Computed values

compound & symmetry & theory & result \\
\hline
trigonal RbAgRuCl$_6$ & P312 & GGA-PBEsol & unit cell volume (9 atoms) 263.0 Å³ \\
Na2MgCrH6 & P4/mmm & r²SCAN & cell volume (Z = 1) 105.8 Å³ \\
orthorhombic lithium indium sulfide (LiInS$_2$) & Pna2$_1$ & r2SCAN+rVV10 & cell volume V 360.6 Å³; number of formula units Z 4 \\
CdBiO2F & P21/m & rev-vdW-DF2 & unit cell volume (Z = 2) 166.2 Å³ \\
Hf3NiPt2Zn3 & P-62m & r²SCAN & conventional cell volume (Z = 1) 147.7 Å³ \\
trigonal PbHgSe$_2$ & P3m1 & rVV10 & cell volume V (4 atoms) 141.2 Å³; volume per atom 35.31 Å³ \\
monoclinic Sr$_2$Hg$_2$As$_3$ & C2/m & r²SCAN & unit cell volume (Z = 4) 749.8 Å³; volume per atom 26.78 Å³ \\
rhombohedral Sc$_2$Ti$_3$Ir & R$\bar{3}$m & HISS & volume of the conventional unit cell (hexagonal axes) 340.2 Å³; number of atoms in the cell 18; volume per atom 18.90 Å³ \\
tetragonal iron(III) antimonate (FeSbO$_4$) & I4$_1$md & GAM & unit cell volume 273.9 Å³; number of atoms in the cell 24 \\
trigonal V$_4$MnNiIrSn & P$\bar{3}$m1 & r²SCAN & volume of the unit cell 451.8 Å³; number of formula units Z 4; volume per atom 14.12 Å³ \\
rhombohedral CoMnO$_2$ & R$\bar{3}$m & PBE+U & unit-cell volume (hexagonal axes) 125.5 Å³; number of atoms in the cell 12; volume per atom 10.46 Å³ \\
tetragonal TiMoPd & P4/nmm & PET-OMAD-S (machine-learned potential) & volume of the conventional unit cell 90.83 Å³; number of atoms in the cell 6 \\
Ni2ScRuO6 & R3 & r2SCAN+U & conventional cell volume (hexagonal axes, Z = 3) 313.8 Å³ \\
trigonal YAl$_3$B$_2$N$_6$ & P3m1 & r²SCAN & cell volume V (Z = 1) 128.8 Å³; volume per atom 10.74 Å³ \\
ZrTiVN4 & Cmc21 & r²SCAN & volume of the unit cell (28 atoms) 282.0 Å³; volume per atom 10.07 Å³ \\
monoclinic Ca$_2$Ir$_2$InSn$_3$ & Cm & GGA-PBEsol & unit cell volume (Z = 2) 348.7 Å³ \\
monoclinic SnSi$_{20}$As$_{24}$ & C2/m & r2SCAN+rVV10 & conventional cell volume (Z = 2) 2062 Å³ \\
L10 NiFe & P4/mmm & GGA-PBEsol & cell volume 21.51 Å³; number of formula units Z 1 \\
tetragonal MgCdSn$_2$P$_4$ & I$\bar{4}$ & HSE06 & volume of the unit cell 403.0 Å³; number of formula units Z 2 \\
rocksalt indium(III) arsenide & - & GGA-PBEsol & cell volume V 180.1 Å³; number of formula units Z 4 \\
Heusler Ir2MnAl & Fm-3m & r²SCAN & volume of the conventional unit cell 219.5 Å³; number of formula units Z 4 \\
hexagonal Au$_6$InSb & P$\bar{6}$m2 & GGA-PBEsol & cell volume V 147.4 Å³; number of atoms in the cell 8 \\
tetragonal Sn$_2$AlTaO$_6$ & P4/mmm & rSCAN & unit-cell volume 119.5 Å³; number of atoms in the cell 10 \\
orthorhombic MoCoRh$_2$ & Cmcm & r²SCAN & unit cell volume 213.9 Å³; number of atoms in the cell 16 \\